TiSi₂(001) (Fddd) covered by cubic Fe₄N(111); r²SCAN+rVV10; work of separation W_sep: 4.33 J/m²; minimum interfacial distance: 2.36 angstrom; work function difference (Fe₄N minus TiSi₂): 1.00 eV